DFT results

According to DFT-HSE06, Mg2Bi3As (C2) has a mean distance from the Bi site to its 4 nearest neighbours of 2.941 Å.